Calculated properties

| formula | symmetry | method | remark | result |
|---|---|---|---|---|
| Mg₃P₂Te | P6₃22 | r2SCANh | - | volume of the unit cell (Z = 2) 322.3 Å³ |
| Fr₂RbSb | P6₃/mmc | PET-MAD-S 1.6 (machine-learned potential) | - | volume of the unit cell (8 atoms) 426.7 Å³ |
| TiBiFe₂O₆ | R3 | PET-OMat-S (machine-learned potential) | not the ground state | volume of the unit cell (hexagonal axes, Z = 3) 364.7 Å³ |
| ScInSiGeO₇ | P1 | LDA | - | volume of the unit cell (11 atoms) 130.4 Å³ |